Computed values

intermetallic Tm6CoBi2 (P-62m)
functional: r2SCAN+rVV10
site moments without 4f moments (Co): 1.14 μB